DFT results

crystal; symmetry; functional; interband ε2 at 3 eV; interband ε2 at 5 eV
Sr-Au-Ga compound SrAu4Ga; Cmcm, no. 63; DFT-r2SCAN; 5.2; 4.8